Simulation summary

Formula, Space group, Method, Remark, Result
MnFeNi₂, #47, PBEsol, not the ground state, volume of the conventional unit cell (4 atoms) 42.77 Å³
SnV₃S₅Te₃, #156, rev-vdW-DF2, -, cell volume 255.9 Å³; number of formula units Z 1; volume per atom 21.33 Å³